DFT results

r2SCAN predicts that NbPaO5 (space group No. 12) has a unit-cell volume (28 atoms) of 453.0 Å³.
r2SCAN gives Au2La6C (space group No. 14) a unit-cell volume (Z = 2) of 544.3 Å³ and a volume per atom of 30.24 Å³.
r2SCAN gives RbScSe2O6 (space group No. 186) a unit-cell volume of 335.4 Å³ and a number of formula units Z of 2.
PET-OMAD-S (machine-learned potential) predicts that rock-salt TaC (space group No. 225) has a unit-cell volume (8 atoms) of 87.53 Å³ and a volume per atom of 10.94 Å³.